Compound	Symmetry	Method	Remark	Result
ZnSiAs2(100) grown on AlP(100), coincidence cell 2	-	r2SCAN+rVV10 with HSE06 band edges	not checked against measurements	valence band offset E_v(ZnSiAs2) − E_v(AlP) 1.01 eV; conduction band offset E_c(ZnSiAs2) − E_c(AlP) 0.44 eV
PbTe (lead telluride)	P63/mmc	r2SCAN+rVV10	-	Te 5p-band center vs. VBM (occupied states) -1.96 eV